Crystal; Space group; Case; Method; Remark; Result
TmPt2Si2; I4/mmm; (103) surface plane, Pt termination above Si; r2SCAN; -; vacuum work function 4.3 eV
Ba2PdPtGa6; R-3m; -; r2SCAN; -; "stiffness matrix element C11 133 GPa; stiffness matrix element C12 48.9 GPa; stiffness matrix element C13 40.5 GPa; stiffness matrix element C33 139 GPa; stiffness matrix element C44 42.9 GPa; stiffness matrix element C14 -20.2 GPa"
Bi2MgTe4; R-3m; hole carriers; HSE06 with spin–orbit coupling; -; "Seebeck coefficient S at T = 900 K and doping concentration 1e+18 cm⁻³ -73 uV/K; Seebeck coefficient S at T = 900 K and doping concentration 1e+20 cm⁻³ 183 uV/K; Seebeck coefficient S at T = 900 K and doping concentration 1e+21 cm⁻³ 122 uV/K"
Ti3IrO; Cmcm; -; r2SCAN; -; "ε″ (interband, 0.5 eV) 62; ε″ (interband, 0.75 eV) 43; ε″ (interband, 1 eV) 38; ε″ (interband, 1.25 eV) 34; ε″ (interband, 1.5 eV) 30; ε″ (interband, 2 eV) 21"
RbNp(PO4)2; C2/m; -; HSE06; -; calculated bandgap 3.0 eV
Pd5Se8; F-43m; -; r2SCAN; metallic, and in good metals electrons carry most of the heat; "Pugh's ratio B/G 4.43; longitudinal wave speed c_L 3.49 km/s; shear wave velocity 1.45 km/s; Debye velocity 1.64 km/s; θ_D 174 K; glass limit of κ_lat 0.45 W/m·K"
PdAu2Pb2; C2/c; -; Eliashberg theory (on r²SCAN's linear response, with PBEsol's spin-orbit correction); -; "Sommerfeld constant from r2SCAN with any spin-orbit coupling correction included 8.23 mJ/(mol K²); r2SCAN superconducting critical temperature from the anisotropic Eliashberg equations with any spin–orbit coupling (SOC) correction applied 2.2 K; electron-phonon coupling strength 0.83; superconducting T_c within the isotropic approximation to Eliashberg theory 2.2 K; clean-limit λ_L (r2SCAN, SOC-corrected where applicable) 63 nm; coherence length ξ of the defect-free superconductor from r2SCAN, with any correction for spin-orbit interaction 201 nm"
Cu2TiSe3; C2/m; -; r²SCAN with HSE06 band edges; -; "p-type pinning level above the valence band edge -0.08 eV; n-type doping limit (E_CBM − E_F) 0.28 eV"